We ran MACE-MPA-0 (machine-learned potential) on CoNi₃Si₅V₃ (R3m, no. 160) and found that its unit cell volume (hexagonal axes, 36 atoms) is 486.8 Å³ and its volume per atom is 13.52 Å³.